DFT results

* Sc2O3 [R-3c]: r²SCAN total magnetic moment per atom 0.00 μB/atom